Computed values

DFT-LDA run on Ag6Al2IrNi3 (P3m1) finished: density of states within about 0.4 eV of the Fermi energy = 0.636 states/eV per atom
DFT-LDA run on AgF3Rb (I4/mcm) finished: density of states within about 0.4 eV of the Fermi energy = 0.261 states/eV per atom
DFT-LDA run on FeNb6Sn (Pm-3), tin-site lead (Pb_Sn), 1/4 substitution finished: density of states within about 0.4 eV of the Fermi energy = 1.100 states/eV per atom, spin polarisation near the Fermi level = 0.79 %, net spin magnetic moment per cell = 0.147 Bohr magnetons, highest spin moment of any atom = 0.057 Bohr magnetons
BEEF-vdW run on Au2NiPdSn4 (P2/m) finished: density of states within about 0.4 eV of the Fermi energy = 0.416 states/eV per atom
vdW-DF-C09 run on Se2Ti (Pbcn), -2.4% (001) biaxial strain (remark: doubtful) finished: density of states within about 0.4 eV of the Fermi energy = 0.404 states/eV per atom
r2SCAN+rVV10 run on FeNiSb (P-62m) (remark: not the ground state) finished: density of states within about 0.4 eV of the Fermi energy = 0.609 states/eV per atom, spin polarisation near the Fermi level = -31.56 %, highest spin moment of any atom = 2.907 Bohr magnetons
vdW-DF2 run on I6IrLi2 (P-31m) finished: density of states within about 0.4 eV of the Fermi energy = 0.897 states/eV per atom
rev-vdW-DF2 run on Au2Cu16Pt3Zn3 (P1), middle pair finished: density of states within about 0.4 eV of the Fermi energy = 0.350 states/eV per atom